At the r2SCAN+rVV10 level, trigonal potassium copper tin chloride (KCuSnCl6) [P-31c, trigonal] shows a 3p-projected electron count per K site in the occupied bands of 6.0, a mean energy of the filled potassium 3p states measured from the valence band edge of -13.72 eV, a 3d-projected electron count per Cu site in the occupied bands of 9.8, a mean energy of the filled copper 3d states measured from the valence band edge of -0.52 eV, a 5s-projected electron count per Sn site in the occupied bands of 0.9 and a mean energy of the filled tin 5s states measured from the valence band edge of -8.67 eV. According to r²SCAN, Ce2PbH2 [I4/mmm] has a 6p-projected electron count per Pb site in the occupied bands of 2.8, a centroid of the occupied Pb 6p PDOS (EF = 0) of -1.53 eV, a 1s-projected electron count per H site in the occupied bands of 1.1 and a centroid of the occupied H 1s PDOS (EF = 0) of -4.77 eV. According to r2SCAN+rVV10, monoclinic CoNb2Se4S2 [C2/m, monoclinic] has a 3d-projected electron count per Co site in the occupied bands of 7.7, a centroid of the occupied Co 3d PDOS (EF = 0) of -1.98 eV, a 4d-projected electron count per Nb site in the occupied bands of 4.0, a 4p-projected electron count per Se site in the occupied bands of 4.3, a centroid of the occupied Se 4p PDOS (EF = 0) of -2.97 eV and a 3p-projected electron count per S site in the occupied bands of 4.4. According to r²SCAN, monoclinic rhodium platinum boride (RhPt2B) [Cm, monoclinic] has a 4d-projected electron count per Rh site in the occupied bands of 8.2, a centroid of the occupied Rh 4d PDOS (EF = 0) of -2.55 eV, a 5d-projected electron count per Pt site in the occupied bands of 8.9, a centroid of the occupied Pt 5d PDOS (EF = 0) of -3.75 eV, a 2p-projected electron count per B site in the occupied bands of 2.4 and a centroid of the occupied B 2p PDOS (EF = 0) of -5.50 eV. According to r²SCAN, tetragonal Sr-Ni-Pt-Ga compound Sr2NiPt3Ga4 [P-4m2, tetragonal] has a 4p-projected electron count per Ga site in the occupied bands of 2.3 and a centroid of the occupied Ga 4p PDOS (EF = 0) of -3.21 eV. At the r2SCAN+rVV10 level, CsPd2Bi [Pmmn] shows a 6p-projected electron count per Bi site in the occupied bands of 3.6 and a centroid of the occupied Bi 6p PDOS (EF = 0) of -2.90 eV. At the r2SCAN+U level, rhombohedral lanthanum cerium oxide (La3CeO6) [R-3, rhombohedral] shows a 5d-projected electron count per La site in the occupied bands of 1.2, a mean energy of the filled lanthanum 5d states measured from the valence band edge of -4.81 eV, a 4f-projected electron count per La site in the occupied bands of 0.2, a mean energy of the filled lanthanum 4f states measured from the valence band edge of -4.08 eV, a 5d-projected electron count per Ce site in the occupied bands of 1.2 and a mean energy of the filled cerium 5d states measured from the valence band edge of -4.91 eV. At the r2SCAN+rVV10 level, YCuSnTeSe2 [Cmcm] shows a 5s-projected electron count per Te site in the occupied bands of 1.7, a mean energy of the filled tellurium 5s states measured from the valence band edge of -11.33 eV, a 5p-projected electron count per Te site in the occupied bands of 4.6, a mean energy of the filled tellurium 5p states measured from the valence band edge of -2.76 eV, a 4p-projected electron count per Se site in the occupied bands of 4.7 and a mean energy of the filled selenium 4p states measured from the valence band edge of -3.09 eV. At the r²SCAN level, SrCu2(BO3)2 [I4/mcm] shows a 3d-projected electron count per Cu site in the occupied bands of 9.2, a mean energy of the filled copper 3d states measured from the valence band edge of -2.26 eV, a 2p-projected electron count per B site in the occupied bands of 1.0, a mean energy of the filled boron 2p states measured from the valence band edge of -5.39 eV, a 2p-projected electron count per O site in the occupied bands of 5.0 and a mean energy of the filled oxygen 2p states measured from the valence band edge of -3.95 eV. At the r2SCAN+U level, monoclinic potassium iron fluoride (K4Fe3F12) [C2/m, monoclinic] shows a 3p-projected electron count per K site in the occupied bands of 6.0, a mean energy of the filled potassium 3p states measured from the valence band edge of -12.48 eV, a 3d-projected electron count per Fe site in the occupied bands of 5.7, a mean energy of the filled iron 3d states measured from the valence band edge of -5.92 eV, a 2p-projected electron count per F site in the occupied bands of 5.7 and a mean energy of the filled fluorine 2p states measured from the valence band edge of -4.55 eV. At the r2SCAN+rVV10 level, triclinic C24H12Cl4N4O2S8 [P-1, triclinic] shows a 2p-projected electron count per C site in the occupied bands of 2.5, a centroid of the occupied C 2p PDOS (EF = 0) of -6.46 eV, a 1s-projected electron count per H site in the occupied bands of 0.6, a centroid of the occupied H 1s PDOS (EF = 0) of -8.22 eV, a 2p-projected electron count per O site in the occupied bands of 4.6 and a centroid of the occupied O 2p PDOS (EF = 0) of -4.57 eV. According to r²SCAN, rhombohedral magnesium germanide (Mg9Ge5) [R-3, rhombohedral] has a 4s-projected electron count per Ge site in the occupied bands of 1.7, a mean energy of the filled germanium 4s states measured from the valence band edge of -8.55 eV, a 4p-projected electron count per Ge site in the occupied bands of 4.3 and a mean energy of the filled germanium 4p states measured from the valence band edge of -2.55 eV. According to r²SCAN, AgHfGe2O7 [C2] has a 4p-projected electron count per Ge site in the occupied bands of 0.9, a mean energy of the filled germanium 4p states measured from the valence band edge of -4.32 eV, a 2p-projected electron count per O site in the occupied bands of 5.0 and a mean energy of the filled oxygen 2p states measured from the valence band edge of -2.63 eV. According to r2SCAN+rVV10, trigonal TaNb2Te4Se2 [P3m1, trigonal] has a 5d-projected electron count per Ta site in the occupied bands of 3.8, a 4d-projected electron count per Nb site in the occupied bands of 4.3, a centroid of the occupied Nb 4d PDOS (EF = 0) of -2.25 eV, a 5s-projected electron count per Te site in the occupied bands of 1.8, a centroid of the occupied Te 5s PDOS (EF = 0) of -11.04 eV and a 5p-projected electron count per Te site in the occupied bands of 4.1. According to r²SCAN, orthorhombic hafnium iridium germanide (Hf2Ir5Ge) [Pbam, orthorhombic] has a 5d-projected electron count per Hf site in the occupied bands of 3.0, a centroid of the occupied Hf 5d PDOS (EF = 0) of -3.96 eV, a 5d-projected electron count per Ir site in the occupied bands of 8.0, a centroid of the occupied Ir 5d PDOS (EF = 0) of -3.38 eV, a 4s-projected electron count per Ge site in the occupied bands of 1.3 and a centroid of the occupied Ge 4s PDOS (EF = 0) of -10.23 eV. According to r²SCAN, orthorhombic ScGeSi [Cmcm, orthorhombic] has a 3p-projected electron count per Si site in the occupied bands of 2.9 and a centroid of the occupied Si 3p PDOS (EF = 0) of -3.30 eV. According to r2SCAN+rVV10, orthorhombic NTe2O7 [Pnma, orthorhombic] has a 2p-projected electron count per O site in the occupied bands of 4.7 and a centroid of the occupied O 2p PDOS (EF = 0) of -3.08 eV. According to r2SCAN+rVV10, cubic Cs6OTe2 [Fm-3m, cubic] has a 5p-projected electron count per Te site in the occupied bands of 5.3 and a mean energy of the filled tellurium 5p states measured from the valence band edge of -0.47 eV. At the r²SCAN level, Na2Ba6Nb2O9(PO4)2 [P-3m1] shows a 2p-projected electron count per O site in the occupied bands of 5.1 and a mean energy of the filled oxygen 2p states measured from the valence band edge of -2.34 eV. At the r2SCAN+rVV10 level, monoclinic potassium uranium zirconium sulfide (K2U2ZrS6) [C2/m, monoclinic] shows a 3p-projected electron count per K site in the occupied bands of 6.0, a centroid of the occupied K 3p PDOS (EF = 0) of -15.01 eV, a 6d-projected electron count per U site in the occupied bands of 2.2, a 5f-projected electron count per U site in the occupied bands of 3.0, a centroid of the occupied U 5f PDOS (EF = 0) of -0.79 eV and a 4d-projected electron count per Zr site in the occupied bands of 2.6. According to r²SCAN, tetragonal Ti-Rh compound Ti3Rh2 [P4/mmm, tetragonal] has a 3d-projected electron count per Ti site in the occupied bands of 2.8, a centroid of the occupied Ti 3d PDOS (EF = 0) of -2.10 eV, a 4d-projected electron count per Rh site in the occupied bands of 8.3 and a centroid of the occupied Rh 4d PDOS (EF = 0) of -3.61 eV. According to r²SCAN, rhombohedral nickel beryllium silicide (Ni3Be2Si2) [R3m, rhombohedral] has a 3d-projected electron count per Ni site in the occupied bands of 8.9, a centroid of the occupied Ni 3d PDOS (EF = 0) of -3.07 eV, a 3p-projected electron count per Si site in the occupied bands of 2.8 and a centroid of the occupied Si 3p PDOS (EF = 0) of -4.92 eV. According to r²SCAN, cubic La-Ru-Zn compound La4RuZn [F-43m, cubic] has a 5d-projected electron count per La site in the occupied bands of 2.3, a centroid of the occupied La 5d PDOS (EF = 0) of -1.43 eV, a 4f-projected electron count per La site in the occupied bands of 0.2, a centroid of the occupied La 4f PDOS (EF = 0) of -1.31 eV, a 4d-projected electron count per Ru site in the occupied bands of 7.3 and a centroid of the occupied Ru 4d PDOS (EF = 0) of -2.14 eV. At the r²SCAN level, orthorhombic Sr3(BH4)3(BO3) [Cmc2_1, orthorhombic] shows a 1s-projected electron count per H site in the occupied bands of 1.0, a mean energy of the filled hydrogen 1s states measured from the valence band edge of -3.36 eV, a 2p-projected electron count per B site in the occupied bands of 2.4, a mean energy of the filled boron 2p states measured from the valence band edge of -2.29 eV, a 2p-projected electron count per O site in the occupied bands of 5.1 and a mean energy of the filled oxygen 2p states measured from the valence band edge of -2.03 eV.